| formula | space group | functional | result |
|---|---|---|---|
| monoclinic FeU₂Se₅ | C2/c, monoclinic | r²SCAN | elastic stiffness C46 0.4 GPa |
| SrCoSeO6 | C2 | r2SCAN+U | elastic stiffness C44 46.1 GPa; elastic stiffness C55 47.9 GPa; elastic stiffness C66 75.6 GPa; elastic stiffness C15 21.4 GPa; elastic stiffness C25 -22.1 GPa; elastic stiffness C35 1.4 GPa |
| orthorhombic Ce₂PdS₄ | Fdd2, orthorhombic | r²SCAN | elastic stiffness C44 31.7 GPa; elastic stiffness C55 31.1 GPa; elastic stiffness C66 49.4 GPa |
| orthorhombic La₈RuRh₃ | C222, orthorhombic | r²SCAN | elastic stiffness C44 14.4 GPa; elastic stiffness C55 13.3 GPa; elastic stiffness C66 11.7 GPa |
| tetragonal PdPtAu₆ | P4/mmm, tetragonal | r²SCAN | elastic stiffness C11 187 GPa; elastic stiffness C12 159 GPa; elastic stiffness C13 161 GPa; elastic stiffness C33 188 GPa; elastic stiffness C44 31.2 GPa; elastic stiffness C66 30.8 GPa |
| orthorhombic V₃C | Pmmn, orthorhombic | r²SCAN | elastic stiffness C44 109 GPa; elastic stiffness C55 82.2 GPa; elastic stiffness C66 107 GPa |
| orthorhombic scandium monosilicide (ScSi) | Cmcm, orthorhombic | r²SCAN | elastic stiffness C11 173 GPa; elastic stiffness C12 60.0 GPa; elastic stiffness C13 75.6 GPa; elastic stiffness C22 180 GPa; elastic stiffness C23 57.2 GPa; elastic stiffness C33 200 GPa |
| monoclinic Mg₂TaNbN₄ | P2/m, monoclinic | r²SCAN | elastic stiffness C44 131 GPa; elastic stiffness C55 130 GPa; elastic stiffness C66 184 GPa; elastic stiffness C15 -4.5 GPa; elastic stiffness C25 4.8 GPa; elastic stiffness C35 -0.8 GPa |